{"compound": "barium bismuth phosphide BaBiP", "space_group": "Cmcm", "method": "r2SCAN+rVV10", "modulus of the bismuth nuclear quadrupole coupling e²Qq/h [MHz]": 923, "highest-frequency Bi NQR line [MHz]": 154, "P-site Vzz [×10²¹ V/m²]": 11.5, "ηQ(P)": 0.26}
{"compound": "Ge₂V₂O₇", "space_group": "C2/c", "method": "r2SCAN+U", "modulus of the vanadium nuclear quadrupole coupling e²Qq/h [MHz]": 11.7, "highest-frequency V NQR line [MHz]": 2.32}
{"compound": "Y2Ru5SiB2", "space_group": "P4/mbm", "method": "r2SCAN meta-GGA", "modulus of the boron nuclear quadrupole coupling e²Qq/h [MHz]": 0.088, "highest-frequency B NQR line [MHz]": 0.044}
{"compound": "ZrNb₂Mo intermetallic", "space_group": "P4/mmm", "method": "r2SCAN meta-GGA", "modulus of the niobium nuclear quadrupole coupling e²Qq/h [MHz]": 17.3, "highest-frequency Nb NQR line [MHz]": 2.88, "Mo-site Vzz [×10²¹ V/m²]": 1.17, "ηQ(Mo)": 0.00, "modulus of the molybdenum nuclear quadrupole coupling e²Qq/h [MHz]": 0.624, "highest-frequency Mo NQR line [MHz]": 0.187}
{"compound": "CaCo₂Ga₃ intermetallic", "space_group": "Cmcm", "method": "r2SCAN meta-GGA", "modulus of the cobalt nuclear quadrupole coupling e²Qq/h [MHz]": 11.5, "highest-frequency Co NQR line [MHz]": 2.43}
{"compound": "Ca4GaSb", "space_group": "Pnma", "method": "r2SCAN meta-GGA", "modulus of the antimony nuclear quadrupole coupling e²Qq/h [MHz]": 91.6, "highest-frequency Sb NQR line [MHz]": 26.4}
{"compound": "titanium vanadium telluride TiV₂Te₆", "space_group": "C2/m", "method": "r2SCAN+rVV10", "modulus of the vanadium nuclear quadrupole coupling e²Qq/h [MHz]": 5.39, "highest-frequency V NQR line [MHz]": 1.11}
{"compound": "lanthanum nickel arsenide LaNiAs", "space_group": "P6₃/mmc", "method": "r2SCAN meta-GGA", "modulus of the nickel nuclear quadrupole coupling e²Qq/h [MHz]": 28.7, "highest-frequency Ni NQR line [MHz]": 14.4, "As-site Vzz [×10²¹ V/m²]": -4.71, "ηQ(As)": 0.00, "modulus of the arsenic nuclear quadrupole coupling e²Qq/h [MHz]": 35.4, "highest-frequency As NQR line [MHz]": 17.7}
{"compound": "SrZrIr2Al", "space_group": "I-4m2", "method": "r2SCAN meta-GGA", "modulus of the zirconium nuclear quadrupole coupling e²Qq/h [MHz]": 29.3, "highest-frequency Zr NQR line [MHz]": 8.79, "Al-site Vzz [×10²¹ V/m²]": 0.74, "ηQ(Al)": 0.00, "modulus of the aluminum nuclear quadrupole coupling e²Qq/h [MHz]": 2.61, "highest-frequency Al NQR line [MHz]": 0.784}
{"compound": "vanadium nickel germanide VNi₁₄Ge", "space_group": "P4/mmm", "method": "r2SCAN meta-GGA", "modulus of the germanium nuclear quadrupole coupling e²Qq/h [MHz]": 1.13, "highest-frequency Ge NQR line [MHz]": 0.188}
{"compound": "palladium platinum germanide Pd₂Pt₈Ge", "space_group": "C2/m", "method": "r2SCAN meta-GGA", "modulus of the germanium nuclear quadrupole coupling e²Qq/h [MHz]": 18.4, "highest-frequency Ge NQR line [MHz]": 2.87}
{"compound": "strontium silver aluminum sulfide SrAg₂AlS₄", "space_group": "I222", "method": "r2SCAN meta-GGA", "modulus of the sulfur nuclear quadrupole coupling e²Qq/h [MHz]": 13.9, "highest-frequency S NQR line [MHz]": 7.90}